According to HSE06, NbNi<sub>2</sub> (Fd-3m) has a computed band gap of 0.00 eV.

According to HSE06, Y<sub>2</sub>MnPdO<sub>6</sub> (P2<sub>1</sub>/c) has a computed band gap of 1.74 eV.

According to HSE06, ZrTiV<sub>2</sub>N<sub>4</sub> (Pmmm) has a computed band gap of 0.00 eV.

According to HSE06, Rb<sub>3</sub>MnF<sub>5</sub> (I4/mcm) has a computed band gap of 5.30 eV.

According to HSE06, Co<sub>3</sub>RuS<sub>8</sub> (R-3) has a computed band gap of 0.00 eV.

At the r2SCAN+rVV10 level, Ag<sub>2</sub>Zn<sub>3</sub>SiAs<sub>4</sub> (P-3m1) shows a computed band gap of 0.00 eV.

At the HSE06 level, MgIr2Ge2 (Pmmn) shows a computed band gap of 0.00 eV.

At the HSE06 level, Na<sub>3</sub>Bi<sub>2</sub>InS<sub>6</sub> (C2/m) shows a computed band gap of 2.40 eV.

According to rev-vdW-DF2, Ga<sub>2</sub>P<sub>2</sub>SnO<sub>8</sub> (P-3) (on the lattice of In2P2SnO8) has a computed band gap of 3.48 eV.

At the r2SCAN level, Mn<sub>2</sub>FeIn (P4/mmm) (remark: doubtful: it relaxed to a cell whose proportions differ from the given one's by over 8%) shows a computed band gap of 0.00 eV.

At the DD-r2SCANH level, LaYSiN<sub>2</sub>O<sub>2</sub> (P3m1) shows a computed band gap of 2.68 eV.

At the HSE06 level, RbBC<sub>4</sub>N<sub>4</sub> (I4<sub>1</sub>/a) shows a computed band gap of 7.87 eV.